DFT results

crystal; symmetry; system; method; substitution energy [eV]
W2Ag2CuAl3; #99; Ti at the W position (next to 4 Ag, 4 Al and 4 Cu), on 1 of 8 sublattice sites; r2SCAN meta-GGA; -1.55